{"formula": "SiGe", "sg": "Imm2", "xc": "PET-OMAD-S (machine-learned potential)", "volume of the conventional unit cell [Å³]": 254.7, "number of atoms in the cell": 12}
{"formula": "orthorhombic GaMn₂Pt", "sg": "Pmmm", "xc": "MACE-MPA-0 (machine-learned potential)", "unit cell volume (Z = 1) [Å³]": 57.23}
{"formula": "orthorhombic Hf₃O₉Pb₂Sn", "sg": "Cmmm", "xc": "r2SCAN meta-GGA", "unit-cell volume (30 atoms) [Å³]": 418.0, "volume per atom [Å³]": 13.93}
{"formula": "orthorhombic Ba₂Mn₃O₁₀PbSr", "sg": "Cmc2₁", "xc": "r2SCAN meta-GGA", "cell volume [Å³]": 913.2, "number of formula units Z": 4}
{"formula": "ReP2O7", "sg": "Pa-3", "xc": "r2SCAN meta-GGA", "cell volume [Å³]": 553.2, "number of atoms in the cell": 40}
{"formula": "VW2B4", "sg": "Immm", "xc": "r2SCAN meta-GGA", "unit cell volume [Å³]": 129.9, "number of atoms in the cell": 14, "volume per atom [Å³]": 9.280}
{"formula": "monoclinic PtS₂Se₂Zr", "sg": "Pm", "xc": "optB86b-vdW", "unit cell volume (6 atoms) [Å³]": 130.0, "volume per atom [Å³]": 21.67}
{"formula": "TiSnO4", "sg": "I-4m2", "xc": "MACE-MPA-0 (machine-learned potential)", "volume of the unit cell [Å³]": 156.4, "number of formula units Z": 2}
{"formula": "monoclinic AsTe₂", "sg": "C2/m", "xc": "rev-vdW-DF2", "cell volume (Z = 4) [Å³]": 347.6}
{"formula": "Cs2Be2O3", "sg": "Fmm2", "xc": "r2SCAN+rVV10", "unit-cell volume (28 atoms) [Å³]": 559.4, "volume per atom [Å³]": 19.98}
{"formula": "Ar2Hg", "sg": "P-3m1", "xc": "r2SCAN+rVV10", "cell volume V (Z = 1) [Å³]": 99.30, "volume per atom [Å³]": 33.10}
{"formula": "monoclinic Br₃ClSn", "sg": "Cc", "xc": "rVV10", "cell volume V [Å³]": 611.4, "number of atoms in the cell": 20, "volume per atom [Å³]": 30.57}
{"formula": "triclinic Ba₁₆S₃₂Sn₇Ti", "sg": "P1", "xc": "r2SCAN+rVV10", "unit cell volume (56 atoms) [Å³]": 1600, "volume per atom [Å³]": 28.57}
{"formula": "orthorhombic Cu₂Se₄SnTl₂", "sg": "Fmm2", "xc": "HSE06 hybrid DFT", "unit cell volume [Å³]": 914.3, "number of formula units Z": 4}
{"formula": "Mo4Se5S3", "sg": "Cm", "xc": "SevenNet-0+D3(BJ) (machine-learned potential)", "cell volume [Å³]": 459.5, "number of atoms in the cell": 24}
{"formula": "hexagonal Cr₃SiTa₂", "sg": "P6₃/mmc", "xc": "r2SCAN+rVV10", "volume of the unit cell (12 atoms) [Å³]": 161.8}
{"formula": "tetragonal Mn₂ScSi₂", "sg": "I4/mmm", "xc": "r2SCAN meta-GGA", "remark": "doubtful", "unit-cell volume [Å³]": 147.0, "number of formula units Z": 2}
{"formula": "cubic NiTcTi₂", "sg": "Fm3̄m", "xc": "r2SCAN meta-GGA", "unit-cell volume [Å³]": 225.3, "number of formula units Z": 4}
{"formula": "trigonal F₆GaSnTl", "sg": "P3", "xc": "DFT-LDA", "unit cell volume [Å³]": 127.3, "number of formula units Z": 1}
{"formula": "triclinic CuMn₂O₁₂P₃", "sg": "P1̄", "xc": "r2SCAN+U", "cell volume V (36 atoms) [Å³]": 415.4, "volume per atom [Å³]": 11.54}
{"formula": "orthorhombic Na₂PdS₂", "sg": "Cmc2₁", "xc": "optB86b-vdW", "unit cell volume (Z = 4) [Å³]": 397.2, "volume per atom [Å³]": 19.86}
{"formula": "Mg4Rh7As6", "sg": "Im-3m", "xc": "r2SCAN meta-GGA", "unit cell volume [Å³]": 528.4, "number of atoms in the cell": 34}
{"formula": "rhombohedral Hg₂S₄SeZn₃", "sg": "R3m", "xc": "PET-OMAD-S (machine-learned potential)", "volume of the unit cell (hexagonal axes, 30 atoms) [Å³]": 665.0}
{"formula": "Sn2P2Te5", "sg": "P-3m1", "xc": "rVV10", "cell volume V [Å³]": 268.1, "number of formula units Z": 1}
{"formula": "low-pressure magnesium boron nitride", "xc": "DFT (PBE)", "unit cell volume (14 atoms) [Å³]": 177.5}
{"formula": "HfCu4Zn", "sg": "F-43m", "xc": "PET-OMat-S (machine-learned potential)", "unit cell volume (Z = 4) [Å³]": 329.2}
{"formula": "cubic CoTa", "sg": "Pm3̄m", "xc": "PET-OMat-S (machine-learned potential)", "remark": "not the ground state", "cell volume [Å³]": 29.11, "number of atoms in the cell": 2}
{"formula": "tetragonal BeGa₂Ir₂Nb₂", "sg": "P4̄m2", "xc": "DFT (PBE)", "conventional cell volume [Å³]": 111.6, "number of atoms in the cell": 7}
{"formula": "orthorhombic CaSr₅", "sg": "Pmmn", "xc": "DFT (PBEsol)", "unit cell volume [Å³]": 597.8, "number of atoms in the cell": 12, "volume per atom [Å³]": 49.81}
{"formula": "cubic GaLi₂Zn", "sg": "F4̄3m", "xc": "r2SCAN+rVV10", "unit cell volume (16 atoms) [Å³]": 225.1}
{"formula": "TiFeIrGa", "sg": "F-43m", "xc": "r2SCAN meta-GGA", "unit cell volume [Å³]": 211.7, "number of atoms in the cell": 16}
{"formula": "orthorhombic B₃V₂", "sg": "Cmcm", "xc": "SOGGA", "volume of the unit cell (Z = 4) [Å³]": 162.0, "volume per atom [Å³]": 8.102}